Simulation summary

| Formula | Space group | Method | Result |
|---|---|---|---|
| La₂Ni₄SnSb₃ | #115 | DFT (r2SCAN) | energy above hull 6 meV/atom; cohesive energy 4.46 eV/atom; states at Fermi level 0.53 per eV per atom; unenhanced Sommerfeld coefficient 12.4 mJ/(mol K²); density 8.22 g/cm³; formation energy with spin-orbit coupling -0.724 eV/atom |
| La₄AuSe₃ | #13 | r2SCAN+rVV10 | energy above hull 33 meV/atom; cohesive energy 5.49 eV/atom; states at Fermi level 0.73 per eV per atom; unenhanced Sommerfeld coefficient 13.68 mJ/(mol K²); density 7.16 g/cm³; formation energy with spin-orbit coupling -1.901 eV/atom |
| Cu₂AuSbSe₄ | #121 | DFT (r2SCAN) | energy above hull 69 meV/atom; cohesive energy 3.13 eV/atom; states at Fermi level 0.17 per eV per atom; unenhanced Sommerfeld coefficient 3.12 mJ/(mol K²); density 6.60 g/cm³; formation energy with spin-orbit coupling -0.139 eV/atom |
| ScAg3Zn8 | P3m1 | DFT (r2SCAN) | energy above hull 32 meV/atom; cohesive energy 2.17 eV/atom; states at Fermi level 0.35 per eV per atom; unenhanced Sommerfeld coefficient 10.1 mJ/(mol K²); density 8.00 g/cm³ |
| CaLa₄Mg₂ | #166 | DFT (r2SCAN) | energy above hull 46 meV/atom; cohesive energy 3.07 eV/atom; states at Fermi level 1.15 per eV per atom; unenhanced Sommerfeld coefficient 18.90 mJ/(mol K²); density 4.40 g/cm³ |
| ScMg2Zr2 | I4/mmm | DFT (r2SCAN) | energy above hull 59 meV/atom; cohesive energy 3.75 eV/atom; states at Fermi level 0.93 per eV per atom; unenhanced Sommerfeld coefficient 10.95 mJ/(mol K²); density 4.02 g/cm³ |
| LaCo₂Zn₉ | #141 | DFT (r2SCAN) | energy above hull 42 meV/atom; cohesive energy 2.42 eV/atom; states at Fermi level 0.44 per eV per atom; unenhanced Sommerfeld coefficient 12.6 mJ/(mol K²); density 7.69 g/cm³ |
| ScCu₄Ga₂ | #166 | DFT (r2SCAN) | energy above hull 74 meV/atom; cohesive energy 3.84 eV/atom; states at Fermi level 0.52 per eV per atom; unenhanced Sommerfeld coefficient 8.47 mJ/(mol K²); density 7.23 g/cm³ |